Calculated properties

With r²SCAN, we obtain for Fe2CuGe (space group P4/mmm) (remark: the magnetic order is undecided) a largest atomic moment of 2.74 μB, a magnetisation of 1.23 T, a size of the spin polarisation at Fermi level of 7 % and a lead of parallel spins over the best other order of 0.0 meV per magnetic atom.
With r²SCAN, we obtain for ScMn<sub>2</sub>B<sub>2</sub> (space group I4/mmm) a largest atomic moment of 2.44 μB, a magnetisation of 0.00 T, a size of the spin polarisation at Fermi level of 0.00 % and a lead of parallel spins over the best other order of -184 meV per magnetic atom.
With r2SCAN+U, we obtain for Sr<sub>3</sub>Cr<sub>2</sub>O<sub>7</sub> (space group I4/mmm) a largest atomic moment of 1.64 μB, a magnetisation of 0.00 T and a lead of parallel spins over the best other order of -45 meV per magnetic atom.
With r2SCAN+U, we obtain for Na<sub>2</sub>MoTcO<sub>6</sub> (space group Fm-3m) a largest atomic moment of 1.11 μB, a magnetisation of 0.00 T, a size of the spin polarisation at Fermi level of 0.00 % and a lead of parallel spins over the best other order of -189 meV per magnetic atom.
With HSE06, we obtain for murdochite-type Ni<sub>6</sub>MnO<sub>8</sub> (remark: the magnetic order is undecided) a largest atomic moment of 2.65 μB, a magnetisation of 0.24 T and a lead of parallel spins over the best other order of -89 meV per magnetic atom.
Calculations on Mo<sub>8</sub>O<sub>15</sub> (space group Pmm2) with r2SCAN+U (remark: the magnetic order is undecided) yield a largest atomic moment of 1.65 μB, a magnetisation of 0.67 T and a size of the spin polarisation at Fermi level of 100 %.
With r²SCAN, we obtain for NdRu2O5 (space group Pnma) (remark: 4f moments left out; the magnetic order is undecided) a largest atomic moment of 0.30 μB, a magnetisation of 0.00 T, a size of the spin polarisation at Fermi level of 0.00 % and a lead of parallel spins over the best other order of -8 meV per magnetic atom.
Calculations on HfTiN (space group P4/nmm) with r²SCAN yield a largest atomic moment of 0.41 μB, a magnetisation of 0.00 T, a size of the spin polarisation at Fermi level of 0.00 % and a lead of parallel spins over the best other order of -9 meV per magnetic atom.
With r²SCAN, we obtain for Sc5As2 (space group C2/c) (remark: the magnetic order is undecided) a largest atomic moment of 0.23 μB, a magnetisation of 0.11 T and a size of the spin polarisation at Fermi level of 4 %.
Calculations on VMo<sub>2</sub>Cr (space group P-3m1) with r²SCAN yield a largest atomic moment of 1.47 μB, a magnetisation of 0.06 T and a size of the spin polarisation at Fermi level of 17 %.
With r²SCAN, we obtain for HfMn<sub>6</sub>GaSn<sub>5</sub> (space group P-6m2) a largest atomic moment of 3.49 μB, a magnetisation of 0.00 T, a size of the spin polarisation at Fermi level of 0.00 % and a lead of parallel spins over the best other order of -22 meV per magnetic atom.
Calculations on Nb<sub>2</sub>Se<sub>2</sub>S (space group P2<sub>1</sub>/m) with r²SCAN (remark: the magnetic order is undecided) yield a largest atomic moment of 0.07 μB, a magnetisation of 0.01 T, a size of the spin polarisation at Fermi level of 6 % and a lead of parallel spins over the best other order of 2 meV per magnetic atom.
Calculations on Cu<sub>3</sub>FeO<sub>3</sub> (space group Pca2<sub>1</sub>) with r2SCAN+U yield a largest atomic moment of 3.67 μB, a magnetisation of 0.00 T and a lead of parallel spins over the best other order of -160 meV per magnetic atom.
Calculations on Cr<sub>3</sub>RhN (space group Pm-3m) with r²SCAN yield a largest atomic moment of 2.32 μB, a magnetisation of 0.00 T, a size of the spin polarisation at Fermi level of 0.00 % and a lead of parallel spins over the best other order of -325 meV per magnetic atom.
Calculations on dicerium tritelluride (space group Pnma) with r²SCAN (remark: the magnetic order is undecided) yield a largest atomic moment of 1.05 μB, a magnetisation of 0.00 T and a lead of parallel spins over the best other order of -1 meV per magnetic atom.
Calculations on Mn5Co6Ge (space group Immm) with r²SCAN yield a largest atomic moment of 3.09 μB, a magnetisation of 1.78 T, a size of the spin polarisation at Fermi level of 99 % and a lead of parallel spins over the best other order of 50 meV per magnetic atom.